Calculated properties

Calculations on monoclinic RbSc5Te8 (C2/m) with r2SCAN+rVV10 yield a highest phonon frequency of 274 cm-1, a highest longitudinal phonon frequency at gamma of 274 cm-1, a mean phonon frequency of 127 cm-1, a Debye temperature of the mean phonon frequency of 244 K, a widest phonon gap of 20 cm-1 and a zero point energy of 23.7 meV/atom. Calculations on rhombohedral GaRhO3 (R-3) with DFT (r2SCAN) yield a highest phonon frequency of 677 cm-1, a mean phonon frequency of 394 cm-1, a Debye temperature of the mean phonon frequency of 756 K, a widest phonon gap of 31 cm-1, a zero point energy of 73.3 meV/atom and an isochoric specific heat at 298 K of 0.413 J/(g K). With DFT (r2SCAN), we obtain for Na2ZnSiO4 (Pc) a highest phonon frequency of 988 cm-1, a highest longitudinal phonon frequency at gamma of 988 cm-1, a mean phonon frequency of 386 cm-1, a Debye temperature of the mean phonon frequency of 741 K, a widest phonon gap of 258 cm-1 and a zero point energy of 71.8 meV/atom. Calculations on Mg3Pt2Al (Fd-3m) with DFT (r2SCAN) yield a highest phonon frequency of 350 cm-1, a mean phonon frequency of 194 cm-1, a Debye temperature of the mean phonon frequency of 372 K, a widest phonon gap of 18 cm-1, a zero point energy of 36.1 meV/atom and an isochoric specific heat at 298 K of 0.280 J/(g K). With DFT (r2SCAN), we obtain for tetragonal Fe3VSe4 (P-4) a highest phonon frequency of 324 cm-1, a highest longitudinal phonon frequency at gamma of 322 cm-1, a mean phonon frequency of 180 cm-1, a Debye temperature of the mean phonon frequency of 346 K, a widest phonon gap of 59 cm-1 and a zero point energy of 33.5 meV/atom. With DFT (r2SCAN), we obtain for cubic Co21Ge2B6 (Fm-3m) a highest phonon frequency of 581 cm-1, a mean phonon frequency of 277 cm-1, a Debye temperature of the mean phonon frequency of 532 K, a widest phonon gap of 153 cm-1, a zero point energy of 51.5 meV/atom and an isochoric specific heat at 298 K of 0.423 J/(g K). With DFT (r2SCAN), we obtain for orthorhombic AgCuS (Cmcm) a highest phonon frequency of 362 cm-1, a highest longitudinal phonon frequency at gamma of 311 cm-1, a mean phonon frequency of 153 cm-1, a Debye temperature of the mean phonon frequency of 293 K, a widest phonon gap of 67 cm-1 and a zero point energy of 28.4 meV/atom. With r2SCAN+U, we obtain for La2CoMnO6 (R-3) a highest phonon frequency of 669 cm-1, a mean phonon frequency of 317 cm-1, a Debye temperature of the mean phonon frequency of 607 K, a widest phonon gap of 15 cm-1, a zero point energy of 58.9 meV/atom and an isochoric specific heat at 298 K of 0.411 J/(g K).